Simulation summary

* MgBaSiS4 [P2_1/m]: r2SCAN electron effective mass at 9° from the c axis 1.1 m_e, electron effective mass along [010] 1.2 m_e, mn* at 9° to the bc-plane normal 3.5 m_e
* GaMn2O4 [P4_122]: r2SCAN+U ab-plane effective electron mass 2.7 m_e, electron effective mass along the c axis 9.6 m_e
* CrF4 [C2/c]: r2SCAN+U+rVV10 electron effective mass along [010] 25 m_e, a-axis electron effective mass 29 m_e
* RbBeScSe3 [P21/m]: r2SCAN+rVV10 electron effective mass along [010] 0.35 m_e, a-axis electron effective mass 1.6 m_e, effective mass of electrons along the ab-plane normal 5.7 m_e
* ZnCaO2 [P3_121]: r2SCAN ab-plane effective electron mass 0.42 m_e, electron effective mass along the c axis 0.39 m_e